{"compound": "RbKF₂", "space_group": "Fm-3m", "method": "HSE06", "unit cell volume [Å³]": 294.4, "number of formula units Z": 4, "volume per atom [Å³]": 18.40}
{"compound": "Pb₂TeS", "space_group": "P4/mmm", "method": "PBEsol", "cell volume V [Å³]": 119.6, "number of atoms in the cell": 4}
{"compound": "CaNi₂PaO₆", "space_group": "P2₁", "method": "r2SCAN+U", "unit cell volume (20 atoms) [Å³]": 254.0, "volume per atom [Å³]": 12.70}
{"compound": "Ca₂AuP", "space_group": "Cm", "method": "HSE06", "conventional cell volume [Å³]": 220.6, "number of formula units Z": 2}
{"compound": "Cs₂PtCl₃F", "space_group": "Amm2", "method": "r2SCAN+rVV10", "unit cell volume (14 atoms) [Å³]": 438.5}
{"compound": "Cs₂Ru₃Rh₃P₅", "space_group": "Imm2", "method": "r2SCAN+rVV10", "unit cell volume [Å³]": 525.7, "number of atoms in the cell": 26}
{"compound": "PdZnAl₃", "space_group": "Cmce", "method": "r2SCAN", "unit cell volume [Å³]": 636.8, "number of formula units Z": 8, "volume per atom [Å³]": 15.92}
{"compound": "K₂NiP₂", "space_group": "Cmcm", "method": "r2SCAN+rVV10", "unit-cell volume [Å³]": 476.4, "number of atoms in the cell": 20}
{"compound": "Li4IrO4", "space_group": "I4/m", "method": "r2SCAN", "unit-cell volume [Å³]": 187.4, "number of atoms in the cell": 18, "volume per atom [Å³]": 10.41}
{"compound": "SnGeTe₄", "space_group": "P-42c", "method": "r2SCAN", "remark": "doubtful: it relaxed to a cell whose proportions differ from the given one's by over 8%", "unit cell volume [Å³]": 449.5, "number of formula units Z": 2}
{"compound": "Mg₂Ag₃PdAl₄", "space_group": "P1", "method": "r2SCAN", "unit cell volume (10 atoms) [Å³]": 170.2}
{"compound": "SrZrPt", "space_group": "P4/nmm", "method": "r2SCAN", "cell volume [Å³]": 165.4, "number of atoms in the cell": 6, "volume per atom [Å³]": 27.56}
{"compound": "Fe7Pd", "space_group": "Im-3m", "method": "LDA", "unit cell volume [Å³]": 179.0, "number of atoms in the cell": 16}
{"compound": "NbMo", "space_group": "P4/nmm", "method": "r2SCAN", "volume of the unit cell (Z = 4) [Å³]": 133.3, "volume per atom [Å³]": 16.66}
{"compound": "potassium tetrafluoroaurate (KAuF₄)", "space_group": "I4/mcm", "method": "r2SCAN+rVV10", "unit-cell volume (Z = 4) [Å³]": 395.0, "volume per atom [Å³]": 16.46}
{"compound": "Zn₂Pt₂GeO₈", "space_group": "C2/m", "method": "r2SCAN", "unit cell volume (Z = 2) [Å³]": 292.0}
{"compound": "Cs₂RbCrF₆", "space_group": "Fm-3m", "method": "r2SCAN", "unit cell volume [Å³]": 770.8, "number of atoms in the cell": 40}
{"compound": "Ba₄Sr₃Zn", "space_group": "P4/mmm", "method": "r2SCAN", "unit cell volume [Å³]": 434.6, "number of atoms in the cell": 8, "volume per atom [Å³]": 54.32}
{"compound": "Y₃MnO₇", "space_group": "C222₁", "method": "r2SCAN", "cell volume V [Å³]": 553.1, "number of atoms in the cell": 44, "volume per atom [Å³]": 12.57}
{"compound": "Nb₃Mo₃Al₂", "space_group": "R32", "method": "r2SCAN", "cell volume (hexagonal axes) [Å³]": 389.3, "number of atoms in the cell": 24}
{"compound": "DyRhZn", "space_group": "Pnma", "method": "r2SCAN", "volume of the unit cell (12 atoms) [Å³]": 222.0}
{"compound": "Rh₂Pt₂Ni₃Al₇", "space_group": "P4/mmm", "method": "r2SCAN+rVV10", "volume of the unit cell (14 atoms) [Å³]": 180.1, "volume per atom [Å³]": 12.86}
{"compound": "Hf₄CoPd", "space_group": "P4/mmm", "method": "r2SCAN", "unit cell volume (Z = 1) [Å³]": 111.5}
{"compound": "Rb₁₀Ag₃O₄", "space_group": "R-3m", "method": "r2SCAN+rVV10", "unit-cell volume (hexagonal axes, Z = 3) [Å³]": 1376, "volume per atom [Å³]": 26.98}